Simulation summary

Ca₄YO(BO₃)₃ (Cm, No. 8), conduction-band electrons; HSE06 + spin-orbit coupling; Seebeck coefficient at 600 K (doping 1e+18 per cm³) -527 μV/K; Seebeck coefficient at 600 K (doping 1e+19 per cm³) -331 μV/K; Seebeck coefficient at 600 K (doping 1e+20 per cm³) -156 μV/K; Seebeck coefficient at 600 K (doping 1e+21 per cm³) -51 μV/K
TeSe₂ (P3̄m1, No. 164), free holes; r2SCAN + spin-orbit coupling (remark: The undoped crystal's own electrons and holes change the coefficient by 10 μV/K or more up to 10¹⁹ per cm³ at 300 K, up to 10²⁰ at 600 K and up to 10²⁰ at 900 K, and the second set's often at heavier doping and lower temperature too. Those values hang on the gap, and on giving electrons and holes the same relaxation time. r2SCAN usually makes a gap too narrow. HSE06 gives these bands a gap of 0.15 eV); Seebeck coefficient at 600 K (doping 1e+18 per cm³) 39 μV/K; Seebeck coefficient at 600 K (doping 1e+19 per cm³) 150 μV/K; Seebeck coefficient at 600 K (doping 1e+20 per cm³) 273 μV/K; Seebeck coefficient at 600 K (doping 1e+21 per cm³) 139 μV/K
Ca₂GeB₂O₇ (P4̄2₁m, No. 113), free holes; HSE06 + spin-orbit coupling (remark: The holes are so heavy that they may hop rather than move in bands, which the calculation assumes); Seebeck coefficient at 600 K (doping 1e+18 per cm³) 868 μV/K; Seebeck coefficient at 600 K (doping 1e+19 per cm³) 670 μV/K; Seebeck coefficient at 600 K (doping 1e+20 per cm³) 471 μV/K; Seebeck coefficient at 600 K (doping 1e+21 per cm³) 274 μV/K
MgZr₄O₉ (magnesium zirconium oxide) (C2/m, No. 12), conduction-band electrons; r2SCAN + spin-orbit coupling; Seebeck coefficient at 600 K (doping 1e+18 per cm³) -654 μV/K; Seebeck coefficient at 600 K (doping 1e+19 per cm³) -456 μV/K; Seebeck coefficient at 600 K (doping 1e+20 per cm³) -259 μV/K; Seebeck coefficient at 600 K (doping 1e+21 per cm³) -74 μV/K
Ca₂P₂O₇ (P2₁/c, No. 14), free holes; r2SCAN + spin-orbit coupling (remark: The holes are so heavy that they may hop rather than move in bands, which the calculation assumes); Seebeck coefficient at 600 K (doping 1e+18 per cm³) 808 μV/K; Seebeck coefficient at 600 K (doping 1e+19 per cm³) 610 μV/K; Seebeck coefficient at 600 K (doping 1e+20 per cm³) 412 μV/K; Seebeck coefficient at 600 K (doping 1e+21 per cm³) 212 μV/K
ZnGa₂S₄ (zinc gallium sulfide) (P4̄2m, No. 111), free holes; r2SCAN + spin-orbit coupling; Seebeck coefficient at 600 K (doping 1e+18 per cm³) 748 μV/K; Seebeck coefficient at 600 K (doping 1e+19 per cm³) 550 μV/K; Seebeck coefficient at 600 K (doping 1e+20 per cm³) 354 μV/K; Seebeck coefficient at 600 K (doping 1e+21 per cm³) 176 μV/K
Ag₂CdGeS₄ (Pna2₁, No. 33), conduction-band electrons; r2SCAN + spin-orbit coupling; Seebeck coefficient at 600 K (doping 1e+18 per cm³) -363 μV/K; Seebeck coefficient at 600 K (doping 1e+19 per cm³) -179 μV/K; Seebeck coefficient at 600 K (doping 1e+20 per cm³) -59 μV/K
ZrPtGe (zirconium platinum germanide) (Pnma, No. 62), conduction-band electrons; HSE06 + spin-orbit coupling; Seebeck coefficient at 600 K (doping 1e+18 per cm³) -25 μV/K; Seebeck coefficient at 600 K (doping 1e+19 per cm³) -27 μV/K; Seebeck coefficient at 600 K (doping 1e+20 per cm³) -40 μV/K; Seebeck coefficient at 600 K (doping 1e+21 per cm³) -43 μV/K